{"compound": "C7H4O2SZn", "space_group": "C2/c", "method": "r2SCAN+rVV10", "elastic constant C11 [GPa]": 30.0, "elastic constant C12 [GPa]": 5.6, "elastic constant C13 [GPa]": 6.8, "elastic constant C22 [GPa]": 16.5, "elastic constant C23 [GPa]": 3.3, "elastic constant C33 [GPa]": 26.2}
{"compound": "Ag2HgGeSe2S2", "space_group": "Fmm2", "method": "r2SCAN + SOC", "remark": "The undoped crystal's own electrons and holes change the coefficient by 10 μV/K or more up to 10¹⁸ per cm³ at 300 K, up to 10¹⁹ at 600 K and up to 10²⁰ at 900 K, and the second set's often at heavier doping and lower temperature too. Those values, of which some even have their sign reversed, hang on the gap, and on giving electrons and holes the same relaxation time. r2SCAN usually makes a gap too narrow. HSE06 gives these bands a gap of 0.82 eV", "σa/τ (undoped, 300 K) [×10¹⁸ per Ω m s]": 0.027, "σa/τ (undoped, 600 K) [×10¹⁸ per Ω m s]": 0.61, "σa/τ (undoped, 900 K) [×10¹⁸ per Ω m s]": 1.9, "intrinsic b-axis conductivity per unit relaxation time (σb/τ) at room temperature [×10¹⁸ per Ω m s]": 0.024, "intrinsic b-axis conductivity per unit relaxation time (σb/τ) at T = 600 K [×10¹⁸ per Ω m s]": 0.58, "intrinsic b-axis conductivity per unit relaxation time (σb/τ) at T = 900 K [×10¹⁸ per Ω m s]": 1.9}
{"compound": "YBiSc2(BO3)4", "space_group": "P-1", "method": "HSE06", "theoretical VBM–CBM gap [eV]": 5.30}
{"compound": "Ba2FeS3", "space_group": "Pnma", "system": "at 600 K", "method": "r2SCAN+rVV10", "lattice thermal conductivity along the a axis within a single 100 nm grain [W/(m·K)]": 0.99, "grain-interior phonon thermal conductivity parallel to b at 100 nm grain size [W/(m·K)]": 1.3, "lattice thermal conductivity along the c axis within a single 100 nm grain [W/(m·K)]": 0.87}
{"compound": "ordered GeSe0.5S0.5", "space_group": "Pmc21", "system": "As substituting for Ge (AsGe), site 2b at 0.5 0.36 0.25", "method": "r2SCAN+rVV10 with HSE06 band edges", "remark": "further charges may be stable", "zero-phonon line for hole capture in charge state -1 [eV]": 0.89, "relaxation energy for hole capture in charge state -1 [eV]": 0.78, "⟨ħω⟩ (h⁺ capture, initial q = -1) [meV]": 6, "lower bound on the Huang–Rhys factor S for hole capture in charge state -1": 123.0, "classical barrier for nonradiative hole capture in charge state -1 [eV]": 0.00}
{"compound": "Mg2GeSe4", "space_group": "I-42m", "method": "PBEsol", "G_VRH [GPa]": 10.49, "Young's modulus (Voigt–Reuss–Hill average) [GPa]": 27.93, "elastic constant C11 [GPa]": 43.05, "elastic constant C12 [GPa]": 17.43, "elastic constant C13 [GPa]": 24.88}
{"compound": "Ag2CuInS4", "space_group": "Aem2", "method": "r²SCAN", "formation energy [eV/atom]": -0.31}
{"compound": "Cs2Sn(IO3)6", "space_group": "R-3", "method": "r²SCAN", "low-frequency dielectric constant": 10.0}